First-principles data

* Mg5ZnO6 (magnesium zinc oxide) in P4/mmm, No. 123: PBE+U+D3(BJ) volume of the unit cell (12 atoms) 113.1 Å³
* lanthanum lutetium oxide (LaLuO3) in Pnma, No. 62: DFT (r2SCAN) cell volume (Z = 4) 293.7 Å³
* Cu2InBSe4 in I-4, No. 82: SG4 conventional cell volume 321.4 Å³, number of atoms in the cell 16
* lead sulfide (PbS) in Cmcm, No. 63: r2SCAN+rVV10 conventional cell volume (Z = 4) 206.4 Å³
* C15 ZrCr2 in Fd-3m, No. 227: HSEsol volume of the conventional unit cell (24 atoms) 344.3 Å³
* Au2SnInSb (gold tin indium antimonide) in P3m1, No. 156: SG4 unit cell volume 118.1 Å³, number of atoms in the cell 5
* In5GaP3Sb3 in P3m1, No. 156: PET-MAD-S 1.6 (machine-learned potential) cell volume 349.3 Å³, number of atoms in the cell 12
* KRhSe2 (potassium rhodium selenide) in R3m, No. 160: HSE12 unit cell volume (hexagonal axes) 273.3 Å³, number of formula units Z 3, volume per atom 22.78 Å³